First-principles data

compound; symmetry; functional; result
MnAlGe; Pnma; GGA-PBEsol; "unit cell volume (12 atoms) 153.3 Å³; volume per atom 12.77 Å³"
ordered Cs0.4Na0.2Li0.4Br; No. 12; PET-OMat-S+D3(BJ) (machine-learned potential); "unit cell volume 632.7 Å³; number of atoms in the cell 20"
Au1 B1 C4 N4; No. 215; GGA-PBEsol; unit cell volume (10 atoms) 178.9 Å³
Li7 Pt1; No. 225; SevenNet-l3i5 (machine-learned potential); "unit cell volume 518.8 Å³; number of atoms in the cell 32"
B2 Cd1 O6 Pb1; No. 148; revPBE0; "unit cell volume (hexagonal axes) 344.0 Å³; number of atoms in the cell 30"
2H-MoTe2; No. 194; LDA; unit cell volume (Z = 2) 142.3 Å³
Ba2 Ni1 Pd1 Zn6; No. 225; r²SCAN; "unit cell volume 886.8 Å³; number of atoms in the cell 40"
C2 Mo2 Sc1 Zn5; No. 166; r2SCAN+rVV10; "unit cell volume (hexagonal axes) 412.8 Å³; number of atoms in the cell 30; volume per atom 13.76 Å³"
Ni1 Pt1 Rh1 Zr1; No. 47; r²SCAN; "unit cell volume 59.36 Å³; number of atoms in the cell 4; volume per atom 14.84 Å³"
Pb4 Se5 Sn1; No. 139; GGA-PBEsol; unit cell volume (20 atoms) 559.5 Å³
Au2 Nb1 V3; No. 2; r²SCAN; "unit cell volume (Z = 2) 185.6 Å³; volume per atom 15.46 Å³"
Ba2 Bi1 In1 Se5; No. 36; SCAN; "unit cell volume 1112 Å³; number of atoms in the cell 36"
Ba2 Hf1 O6 Pb1; No. 123; GGA-PBE; "unit cell volume (Z = 1) 155.5 Å³; volume per atom 15.55 Å³"
Bi1 Mn1 O6 Ta1; No. 149; r2SCAN+U; "unit cell volume (9 atoms) 113.5 Å³; volume per atom 12.61 Å³"
berndtite (SnS2); No. 164; PBE+D3(BJ); "unit cell volume 67.55 Å³; number of formula units Z 1"
Al3 Nb1 Pd2; No. 123; GGA-PBEsol; "unit cell volume 89.04 Å³; number of atoms in the cell 6"
Au3 K3 P2; No. 166; r²SCAN; unit cell volume (hexagonal axes, 24 atoms) 644.4 Å³
Li1 Nd1 Se1 Te5; No. 59; vdW-DF3-opt2; "unit cell volume 466.9 Å³; number of atoms in the cell 16"
Ga2 La3 Ni7; No. 166; r²SCAN; "unit cell volume (hexagonal axes) 574.6 Å³; number of formula units Z 3"
O8 Sn1 Ti3; No. 156; GGA-PBE; "unit cell volume 311.5 Å³; number of formula units Z 1"
Ge7 S2 Se2 Te3; No. 12; PET-OMAD-S (machine-learned potential); unit cell volume (28 atoms) 635.2 Å³
ε-In2S3; -; PET-MAD-S 1.6+D3(BJ) (machine-learned potential); "unit cell volume (hexagonal axes) 658.2 Å³; number of formula units Z 6"
Ge1 O6 Zr2; No. 5; RPBE; "unit cell volume 382.9 Å³; number of formula units Z 2"
In1 O3 Si1; No. 162; r²SCAN; "unit cell volume 135.4 Å³; number of formula units Z 2"